DFT results

formula & space group & theory & gold 5d density of states at the Fermi energy per eV per gold atom \\
\hline
orthorhombic Fr$_3$Au$_4$ & Cmcm, no. 63 & r²SCAN & 0.033 \\